First-principles data

With PBE, we obtain for Sr2SO in P4/mmm (remark: doubtful: the cell and its end members may not have kept one structure) an energy relative to the composition-weighted average of SrO and SrS in their Fm-3m forms of 225.1 meV atom⁻¹.